Formula, Space group, Case, Method, Result
D03 Fe3Ge, -, -, r2SCAN, highest mode slope 2.7 cm-1/GPa; highest mode Gruneisen parameter 1.48; least Gruneisen parameter of modes from 50 cm-1 1.48; bulk modulus 155 GPa
ordered Mg0.4Cd0.6S0.6Se0.4, R3m, -3% (0001) biaxial strain, r2SCAN, "energy relative to the unstrained cell 14.01 meV/atom; mean in-plane stress, positive in tension -2.977 GPa"